DFT results

[r2SCAN+rVV10] NaBeP in P-6m2: volume of the conventional unit cell (3 atoms) = 51.54 Å³, volume per atom = 17.18 Å³
[PET-MAD-S 1.6 (machine-learned potential)] Ge2SiC in P3m1, no. 156: volume of the conventional unit cell = 65.75 Å³, number of atoms in the cell = 4
[DFT-r2SCAN] V2WTa2 in R-3m: volume of the conventional unit cell (hexagonal axes) = 234.8 Å³, number of atoms in the cell = 15
[r2SCAN+D3(BJ)] Pt5Se6Te4 in P-3m1: volume of the conventional unit cell = 332.6 Å³, number of atoms in the cell = 15, volume per atom = 22.18 Å³
[DFT-PBEsol] LuNi4Au in F-43m: volume of the conventional unit cell = 316.2 Å³, number of atoms in the cell = 24
[SevenNet-l3i5 (machine-learned potential)] CsTiO6I in P312, no. 149: volume of the conventional unit cell = 162.3 Å³, number of formula units Z = 1
[r2SCAN+rVV10] HgMo3Se6 in P-3m1, no. 164: volume of the conventional unit cell (20 atoms) = 425.2 Å³
[DFT-PBE] fcc iridium in Fm-3m, no. 225: volume of the conventional unit cell (4 atoms) = 57.49 Å³
[DFT-r2SCAN] ScAlGe in Cmcm, no. 63: volume of the conventional unit cell (12 atoms) = 214.4 Å³
[DFT-r2SCAN] Pt2CuGa in P4/mmm, no. 123: volume of the conventional unit cell = 55.98 Å³, number of formula units Z = 1, volume per atom = 13.99 Å³
[r2SCAN-L] MoCoSi in P4/nmm: volume of the conventional unit cell (6 atoms) = 75.87 Å³, volume per atom = 12.65 Å³
[r2SCAN+SOC] HfPdIn2 in P4/mmm, no. 123: volume of the conventional unit cell = 77.47 Å³, number of formula units Z = 1
[DFT-r2SCAN] ZnTiF6 (zinc fluorotitanate) in Fm-3m, no. 225: volume of the conventional unit cell = 468.6 Å³, number of formula units Z = 4
[SevenNet-0 (machine-learned potential)] Zr2CuPdAl2 in C2/m: volume of the conventional unit cell (12 atoms) = 203.3 Å³
[PBE+U] Sr2NiNbO6 in Fm-3m, no. 225: volume of the conventional unit cell = 508.0 Å³, number of atoms in the cell = 40
[r2SCAN+rVV10] TlVO3 (thallium(I) metavanadate) in P21/m, no. 11: volume of the conventional unit cell = 156.5 Å³, number of formula units Z = 2, volume per atom = 15.65 Å³